Formula	Symmetry	System	Functional	Surface formation energy [J/m^2]
Nb48Si15Sb	P1	(010) surface	DFT-r2SCAN	2.41
L10 CuAu	-	(101) surface plane, terminated by CuAu over CuAu	DFT-r2SCAN	1.12